First-principles data

## Nb2N2SO in P-1
evGW@r2SCAN results
computed band gap: 1.0 eV

## PdFe₈ in I4/mmm
GGA-PBEsol results
density of states within about 0.2 eV of the Fermi level: 0.913 states/eV per atom
spin polarisation near the Fermi level: 1.27 %
shear modulus (Hill average): 72.57 GPa
Young's modulus (Hill average): 190.3 GPa
elastic constant C11: 237.1 GPa
elastic constant C12: 134.0 GPa

## Na₃NpF₈ in I4/mmm
r2SCAN+U results
sizes of spin moments (with spin-orbit coupling, Np): 1.68 μB
net spin moment (with spin-orbit coupling): 1.89 μB per formula unit

## Cs₃PuO₄(OH)₂·3H₂O in C2/c
r2SCAN+U results
nearest neighbours (O–H): 0.97 Å
nearest neighbours (Pu–O): 1.85 Å
nearest neighbours (Cs–O): 3.07 Å

## LaMnGeO₅ in P1̄
r2SCAN+U results
bulk modulus: 124 GPa

## YAlN₂ in P4̄m2, neutral Y vacancy, simulation box of 32 atoms
GGA-PBEsol results
computed gap between filled and empty levels: 0.057 eV

## crystalline Nb3Mo on amorphous HfO2 with 4.5 O/nm² between them
r2SCAN with HSE06 band edges results
remark: a learned potential made the glass; doubtful
hole barrier: 3.893 eV

## KCu₃Cl₆ in C2/m
r²SCAN results
net magnetic moment: 0.0 μB per atom

## Sc₂Pt₃Si₂ in Pbam
r²SCAN results
shear modulus: 98.2 GPa
Young's modulus: 249 GPa
Poisson ratio: 0.27
density: 10.8 g/cm³
hydrostatic bulk modulus: 179 GPa
universal anisotropy index: 0.13

## C₇H₈S in P2₁/c
r2SCAN+rVV10 results
field gradient Vzz (S): -25.0 ×10²¹ V/m²
field gradient's asymmetry (S): 0.64
quadrupole coupling size (S): 42.0 MHz
highest NQR line (S): 22.4 MHz

## SrCaCoN2 in C2/m
r2SCAN shifted to the HSE06 gap results
refractive index at 589 nm (along b): 2.53
refractive index at 589 nm (at 15° from c): 2.72
refractive index at 589 nm (at 52° from a): 3.27

## RbCaZnBr₅ in C2/c
r2SCAN+rVV10 results
energy above hull: 25 meV/atom
cohesive energy: 3.26 eV/atom
density: 3.62 g/cm³

## Sr₆ScGa(BO₃)₆ in R3̄
r²SCAN results
shear modulus: 53 GPa
Young's modulus: 134 GPa

## α-aluminium trifluoride, at a temperature of 600 K
r²SCAN results
cubic forces at classical thermal displacements percent of harmonic: 19
four phonon percent of heat carrying phonons scattering: 13
tunnelling percent of conductivity: 9

## CdGa₂GeN₄ in I4̄2m
r²SCAN results
volume: 12 Å³ per atom

## Ba3Zn in P4/mmm
r²SCAN results
density: 4.02 g/cm³

## YbFe(OH)2Cl2 in Cm
r²SCAN results
mean spins with what they induce (Fe): 3.99 μB

## CoSi₂/Si(111) metal-semiconductor junction, with segregated Ir
r2SCAN with HSE06 band edges results
remark: this method failed its lab check
electron barrier: 0.46 eV
hole barrier: 0.66 eV

## Y₂FeC₂ in C2/m
GGA-PBEsol results
lattice constant a: 10.76 Å
lattice constant b: 4.971 Å
lattice constant c: 6.605 Å
density: 5.674 g/cm³
mean distance to the nearest neighbour: 2.067 Å
β of the conventional cell: 121.4 °

## Y₆Pd₂In in Immm
r²SCAN results
mean Bader basin volume (Y): 22.1 Å³
mean Bader basin volume (Pd): 32.8 Å³
mean Bader basin volume (In): 45.7 Å³

## scheelite-type sodium technetate(VII) in I4₁/a, at a temperature of 300 K
r²SCAN results
median speed (heat carriers): 1.7 km/s

## SrTa₂N₄ in Cmcm
HSE06+SOC results
undoped Seebeck coefficient (a, 600 K): -700 μV/K
undoped Seebeck coefficient (a, 900 K): -485 μV/K
undoped Seebeck coefficient (b, 600 K): -638 μV/K
undoped Seebeck coefficient (b, 900 K): -453 μV/K

## K₂U₂PuSe₆ in C2/m
r2SCAN+rVV10 results
energy above hull: 16 meV/atom
cohesive energy: 4.75 eV/atom
density: 5.93 g/cm³
formation energy with spin-orbit coupling: -1.668 eV/atom

## LiLaO₂ in P2₁/c
HSE results
computed least direct gap: 5.47 eV
computed band gap with spin-orbit coupling: 5.19 eV